Computed values

compound, functional, binding energy per unit area [meV/Å²], interlayer distance [angstrom], interface dipole energy [eV]
bilayer with magnesium chloride on top of tin disulfide, r2SCAN+rVV10, 10.1, 3.40, -0.0641
bilayer with ZrSeS on top of platinum diselenide, r2SCAN+rVV10, 14.35, 3.342, 0.07
bilayer with hafnium diselenide on top of ZrSeS, r2SCAN+rVV10, 13.6, 3.37, -0.0246
bilayer with lead iodide on top of platinum ditelluride, r2SCAN+rVV10, 10.7, 3.79, -0.0657